| formula | symmetry | functional | result |
|---|---|---|---|
| HfSTe | R-3m, #166 | r2SCAN+D3(BJ) | unit cell volume (hexagonal axes) 481.5 Å³; number of formula units Z 6 |
| Ba2SrV2O8 | R-3m, #166 | HSE06 | unit cell volume (hexagonal axes) 602.3 Å³; number of atoms in the cell 39 |